Computed values

| formula | space group | case | theory | remark | result |
|---|---|---|---|---|---|
| sulvanite-type copper tantalum sulfide | - | tantalum-on-copper antisite (Ta_Cu), under the most favorable growth conditions for the defect | r2SCAN with HSE06 band edges | - | formation energy E_f of the defect with charge +1 for a Fermi level at the top of the valence band 2.09 eV; formation energy E_f of the defect with charge 0 for a Fermi level at the top of the valence band 3.50 eV; formation energy E_f of the defect with charge -1 for a Fermi level at the top of the valence band 6.00 eV; formation energy E_f of the defect with charge -2 for a Fermi level at the top of the valence band 9.38 eV |
| Ni5Al3 | No. 65 | - | DFT-r2SCAN | - | percentage lattice strain Δa/a at 1% volume dilatation 0.35; per cent change in b-axis length for a unit-cell volume change of 1 per cent 0.32; % change in c per 1% change in cell volume 0.33 |
| Rb2Ni2PuS4 | C2/m | - | DFT-r2SCAN | - | magnetic moment per atom 0.22 μ_B/atom |
| Rb2KUBr6 | C2/m | - | r2SCAN+U | - | energy offset ΔE to the next same-spin valence band 0.06 eV; energy offset to the valence-band maximum of the other spin channel 2.62 eV |
| K5Cu7O6 | No. 71 | - | DFT-HSE06 | - | calculated min. direct gap 2.33 eV; ρ 3.48 g/cm^3; energy relative to competing phases 50 meV/atom |
| a-Si-B (36 at.% B, balance Si, 2.424 g/cm3) | - | - | r2SCAN+rVV10 | a learned potential made the glass; this method failed its lab check; its conductivities tend to be low | κ_AF at 100 K 0.412 W m⁻¹ K⁻¹; κ_AF at 150 K 0.563 W m⁻¹ K⁻¹; κ_AF at 200 K 0.653 W m⁻¹ K⁻¹; κ_AF at 250 K 0.708 W m⁻¹ K⁻¹; κ_AF at 400 K 0.783 W m⁻¹ K⁻¹; κ_AF at 500 K 0.803 W m⁻¹ K⁻¹ |
| Pb2Ir2O7 | Fd-3m | - | DFT-r2SCAN | - | effective mass of electrons 2.60 m_0 |
| LaAl(PO4)2 | No. 147 | - | DFT-r2SCAN | - | mean net atomic charge of La from Bader analysis 2.30 e; mean net atomic charge of Al from Bader analysis 2.63 e; mean net atomic charge of P from Bader analysis 3.90 e; mean net atomic charge of O from Bader analysis -1.59 e |
| Co6Sn4B | No. 194 | - | DFT-r2SCAN | - | volume 14.4 Å3/atom |
| ordered ZnGe0.5Si0.5P2 | No. 82 | germanium-on-zinc antisite (Ge_Zn), Wyck. 2a, frac. coords. 0 0 0 | r2SCAN with HSE06 band edges | further charges may be stable | no. of unpaired electrons for defect charge +2 0.00; no. of unpaired electrons for defect charge +1 1; no. of unpaired electrons for defect charge 0 0.00 |
| Mo3S2SeTe3 | No. 8 | at a pressure of 2 GPa | rVV10 | without LO-TO splitting | highest Γ-point phonon frequency 384 cm⁻¹ |
| Y6InAl2 | No. 71 | - | DFT-r2SCAN | - | density of states at the Fermi level 0.58 per eV per atom |